{"compound": "LiCoP2O7", "space_group": "P21", "method": "r2SCAN+U", "unit cell volume (22 atoms) [Å³]": 254.1}
{"compound": "MnZn₈", "space_group": "I4/mmm, No. 139", "method": "DFT (r2SCAN)", "cell volume (18 atoms) [Å³]": 253.1, "volume per atom [Å³]": 14.06}
{"compound": "CdZn₂O₃", "space_group": "P3m1, No. 156", "method": "MACE-MPA-0 (machine-learned potential)", "unit cell volume (Z = 1) [Å³]": 82.94}
{"compound": "Ca₂FeSeCl₄", "space_group": "P1̄, No. 2", "method": "r2SCAN+U+rVV10", "cell volume [Å³]": 426.4, "number of atoms in the cell": 16}
{"compound": "MnV₂O₄", "space_group": "Fd3̄m, No. 227", "method": "SevenNet-l3i5 (machine-learned potential)", "remark": "not the ground state", "volume of the unit cell (Z = 8) [Å³]": 660.4}
{"compound": "FePb₂C₆As₆", "space_group": "P3̄1m, No. 162", "method": "rVV10", "unit-cell volume [Å³]": 329.3, "number of formula units Z": 1}
{"compound": "CsAgF₂", "space_group": "R3̄m, No. 166", "method": "DFT (PBE)", "cell volume V (hexagonal axes) [Å³]": 250.7, "number of atoms in the cell": 12}
{"compound": "Sr3Nb4O12", "space_group": "Im-3", "method": "DFT (r2SCAN)", "cell volume V (Z = 2) [Å³]": 510.7, "volume per atom [Å³]": 13.44}
{"compound": "zinc-blende InBi", "method": "DFT (PBEsol)", "volume of the unit cell [Å³]": 303.7, "number of formula units Z": 4}
{"compound": "Au₂Ge₂BiSb", "space_group": "Pm, No. 6", "method": "HSEsol", "remark": "doubtful: it relaxed to a cell whose proportions differ from the given one's by over 8%", "volume of the conventional unit cell [Å³]": 132.0, "number of formula units Z": 1}
{"compound": "Ta₄C", "space_group": "I4₁/amd, No. 141", "method": "DFT (PBEsol)", "cell volume [Å³]": 307.2, "number of atoms in the cell": 20}
{"compound": "Mg₄Sn₃SiP₈", "space_group": "P3m1, No. 156", "method": "PET-OMat-S (machine-learned potential)", "volume of the conventional unit cell [Å³]": 394.8, "number of formula units Z": 1}
{"compound": "PbSb₂O₆", "space_group": "P3̄1m, No. 162", "method": "SevenNet-0 (machine-learned potential)", "unit cell volume (9 atoms) [Å³]": 137.5}
{"compound": "BaClBr", "space_group": "P4/nmm, No. 129", "method": "BLYP", "unit-cell volume (6 atoms) [Å³]": 233.0, "volume per atom [Å³]": 38.84}
{"compound": "Ta3NbRh12", "space_group": "Im-3m", "method": "MACE-MPA-0 (machine-learned potential)", "conventional cell volume [Å³]": 476.4, "number of formula units Z": 2, "volume per atom [Å³]": 14.89}
{"compound": "Pb5SnS6", "space_group": "P2/m", "method": "BEEF-vdW", "cell volume V (Z = 1) [Å³]": 329.2}
{"compound": "ScIn₂CrO₆", "space_group": "R3, No. 146", "method": "DFT (r2SCAN)", "volume of the unit cell (hexagonal axes, 30 atoms) [Å³]": 348.5}
{"compound": "AlSbSe₃", "space_group": "C2/m, No. 12", "method": "r2SCAN+D3(BJ)", "unit cell volume [Å³]": 562.1, "number of atoms in the cell": 20}
{"compound": "SrF₂", "space_group": "Pmc2₁, No. 26", "method": "PET-MAD-S 1.6+D3(BJ) (machine-learned potential)", "volume of the conventional unit cell [Å³]": 101.6, "number of formula units Z": 2}
{"compound": "InGaP₂", "space_group": "P3m1, No. 156", "method": "DFT (PBEsol)", "unit cell volume [Å³]": 90.78, "number of formula units Z": 1, "volume per atom [Å³]": 22.70}
{"compound": "SnTe3O8", "space_group": "Ia-3", "method": "DFT (r2SCAN)", "conventional cell volume (Z = 8) [Å³]": 1426}
{"compound": "Y₆SbS₄", "space_group": "C2/m, No. 12", "method": "DFT (r2SCAN)", "volume of the conventional unit cell [Å³]": 532.4, "number of formula units Z": 2}
{"compound": "Ag₄Bi₂O₅", "space_group": "Pnna, No. 52", "method": "DFT (r2SCAN)", "unit cell volume (44 atoms) [Å³]": 727.8}
{"compound": "LuCoSi₂", "space_group": "Immm, No. 71", "method": "DFT (PBE)", "unit cell volume [Å³]": 499.8, "number of atoms in the cell": 32}
{"compound": "Zn2FeScO5", "space_group": "Pmc21", "method": "r2SCAN+U", "volume of the unit cell (36 atoms) [Å³]": 417.2, "volume per atom [Å³]": 11.59}
{"compound": "SnMoO5", "space_group": "P-1", "method": "DFT (r2SCAN)", "unit cell volume (14 atoms) [Å³]": 166.2}
{"compound": "Ni2In2Ge", "space_group": "P-3m1", "method": "DFT (r2SCAN)", "cell volume [Å³]": 81.36, "number of atoms in the cell": 5, "volume per atom [Å³]": 16.27}
{"compound": "Sc₂CN", "space_group": "P4/mmm, No. 123", "method": "DFT-LDA", "unit cell volume [Å³]": 45.80, "number of formula units Z": 1, "volume per atom [Å³]": 11.45}
{"compound": "Li₅MgAlSi", "space_group": "R3m, No. 160", "method": "DFT (r2SCAN)", "cell volume (hexagonal axes, Z = 3) [Å³]": 396.0}
{"compound": "V(SO4)2", "space_group": "P1", "method": "r2SCAN+U", "unit-cell volume (33 atoms) [Å³]": 421.4}
{"compound": "RbErS₂", "space_group": "P6₃/mmc, No. 194", "method": "PET-OMat-S (machine-learned potential)", "unit-cell volume [Å³]": 216.9, "number of formula units Z": 2, "volume per atom [Å³]": 27.11}
{"compound": "MgF₂", "space_group": "I4₁/amd, No. 141", "method": "DFT (r2SCAN)", "unit cell volume (Z = 4) [Å³]": 143.6}